Simulation summary

| compound | space group | functional | maximum polar LO phonon wavenumber [cm-1] |
|---|---|---|---|
| silver iron vanadium oxide (Ag3FeV2O8) | C2/c | r²SCAN+U and HSE06 | 913 |
| Fe3(SO4)2(OH)5·2H2O | P1 | r²SCAN+U+rVV10 and HSE06 | 3718 |
| LiGdP4O12 | C2/c | r²SCAN and HSE06 | 1338 |
| CH3Cl3Te | P21/c | r²SCAN and r²SCAN+rVV10 | 3182 |
| SrCa3O4 | Pm-3m | DFT-r2SCAN | 545 |
| KUSi2O7 | P4/mbm | r²SCAN+U and HSE06 | 1224 |
| barium calcium chromium oxide (Ba2CaCr2O6) | I4/mmm | r²SCAN+U and HSE06 | 663 |
| NaMn3(HPO4)2(PO4) | C2/c | r²SCAN+U and HSE06 | 2550 |
| NaBN2H6 | P21/c | DFT-r2SCAN | 3490 |
| LaAuOTe | Cmme | DFT-r2SCAN | 496 |
| MgCdSeS | P3m1 | r²SCAN and r²SCAN+rVV10 | 357 |